Computed values

compound & symmetry & theory & remark & result \\
\hline
YBiCoO6 & P21/c & r2SCAN+U+rVV10 & - & unit cell volume (36 atoms) 440.3 Å³ \\
Mg1 O4 Y2 & I4/mmm & GGA-PBEsol & - & volume of the unit cell 165.0 Å³; number of formula units Z 2 \\
Au1 Rb1 S2 Se1 & C2/c & PET-MAD-S 1.6+D3(BJ) (machine-learned potential) & - & cell volume V 550.9 Å³; number of atoms in the cell 20 \\
Ge2 Th3 & P4/mbm & r²SCAN & - & cell volume V (10 atoms) 266.3 Å³; volume per atom 26.63 Å³ \\
Cs1 Nb2 Nd1 O7 & P4/mmm & r²SCAN & - & unit cell volume (11 atoms) 171.1 Å³; volume per atom 15.55 Å³ \\
KLaSi2O6 & Fm-3m & r2SCAN+D3(BJ) & - & cell volume V 388.5 Å³; number of formula units Z 4; volume per atom 9.713 Å³ \\
Ge2 Pb1 Si1 & P3m1 & GGA-PBEsol & - & unit cell volume (Z = 2) 207.0 Å³ \\
Si1 W1 Zr1 & P3m1 & GGA-PBE & - & cell volume (Z = 1) 54.88 Å³; volume per atom 18.29 Å³ \\
Cu5 Y1 & F$\bar{4}$3m & r²SCAN & - & volume of the unit cell 339.8 Å³; number of formula units Z 4 \\
Hf2TaMoSi2 & Pmn21 & GGA-PBEsol & - & unit cell volume (Z = 2) 200.0 Å³ \\
Ag1 Cr3 O12 V4 & P1 & PBE+U & - & unit cell volume 208.4 Å³; number of atoms in the cell 20; volume per atom 10.42 Å³ \\
Ge1 O4 Si1 & Pmn2$_{1}$ & SevenNet-l3i5+D3(BJ) (machine-learned potential) & - & cell volume V 104.3 Å³; number of atoms in the cell 12; volume per atom 8.688 Å³ \\
Li2BaCaSbAs & C2/m & r²SCAN & - & unit cell volume 619.1 Å³; number of atoms in the cell 24; volume per atom 25.80 Å³ \\
Cu2 Si1 Sr1 Te4 & I222 & HSE & - & volume of the conventional unit cell (16 atoms) 475.4 Å³ \\
N1 Ru1 W1 & Imma & GGA-PBEsol & - & unit-cell volume 138.3 Å³; number of atoms in the cell 12 \\
O7 V2 Y2 & Fd$\bar{3}$m & r2SCAN+U & - & unit cell volume 1001 Å³; number of atoms in the cell 88 \\
Ba1 Ca1 & Pm$\bar{3}$m & GGA-PBEsol & - & unit cell volume 99.05 Å³; number of formula units Z 1 \\
hexagonal GST-147 & P$\bar{3}$m1 & rVV10 & - & unit cell volume (12 atoms) 397.3 Å³ \\
Mg3ZnTe4 & Pm-3m & LDA & - & cell volume 193.5 Å³; number of formula units Z 1; volume per atom 24.19 Å³ \\
Cr1 Fe3 Ni9 Ta3 & P$\bar{6}$m2 & GGA-PBE & - & cell volume V 192.8 Å³; number of formula units Z 1; volume per atom 12.05 Å³ \\
aluminum niobate & Cmmm & LDA & - & unit cell volume 121.2 Å³; number of formula units Z 2 \\
LaPdPb2Si & I4mm & TM & - & volume of the unit cell (Z = 2) 240.6 Å³ \\
Hf2 Pt1 Ta3 & R$\bar{3}$m & HSE & - & volume of the conventional unit cell (hexagonal axes, 18 atoms) 345.0 Å³ \\
Co6 Cu1 Ni5 & P3m1 & GGA-PBE & - & unit cell volume (12 atoms) 131.5 Å³ \\
Bi1 Br1 Cd1 S2 & C2/m & r²SCAN & - & unit cell volume 508.5 Å³; number of atoms in the cell 20 \\
CsK4 & C2/m & PET-OMAD-S (machine-learned potential) & - & cell volume 767.6 Å³; number of atoms in the cell 10; volume per atom 76.76 Å³ \\
KPt2In6Ga3 & P6/mmm & r²SCAN & - & unit cell volume (Z = 1) 274.0 Å³ \\
C$_{21}$H$_{21}$ClO$_{3}$Sn & R3 & r2SCAN+rVV10 & - & unit cell volume (hexagonal axes) 1417 Å³; number of atoms in the cell 141; volume per atom 10.05 Å³ \\
hafnium oxide & Pca2$_{1}$ & GGA-PBE & - & cell volume V (Z = 4) 136.9 Å³ \\
Mn5FeSi2 & Amm2 & SevenNet-0 (machine-learned potential) & doubtful: it relaxed to a cell whose proportions differ from the given one's by over 8% & unit cell volume 178.2 Å³; number of formula units Z 2 \\
Cd1 F6 Ru1 & R$\bar{3}$ & r²SCAN & - & unit cell volume (hexagonal axes, 24 atoms) 335.3 Å³; volume per atom 13.97 Å³ \\
BeAl2SiN4 & I-4 & HSE06+D3 & - & unit-cell volume 145.6 Å³; number of atoms in the cell 16 \\